| Crystal | Space group | Functional | Result |
|---|---|---|---|
| CsMgNbO4 | F-43m | HSE06 hybrid DFT | computed Eg (direct) 5.55 eV |
| LiAgSO4 | I-4 | HSE06 hybrid DFT | computed Eg (direct) 5.28 eV; computed band gap in the presence of spin-orbit coupling 4.63 eV |